Simulation summary

1. Bi2O3 (bismuth trioxide) (P212121): a learned potential, harmonic, on a structure that the potential relaxed and DFT didn't zero-point energy from a machine-learned potential 48.0 meV per atom, vibrational entropy at 298 K from a machine-learning potential 153.5 J/(mol K) [measured: Bi2O3 (P21/c): standard entropy 151.5 J/(mol K) (298.15 K)]
2. Ba2HfNbTe6 (P3): PET-MAD, harmonic, on a structure that the potential relaxed and DFT didn't zero-point energy from a machine-learned potential 16.7 meV per atom, vibrational entropy at 298 K from a machine-learning potential 501 J/(mol K)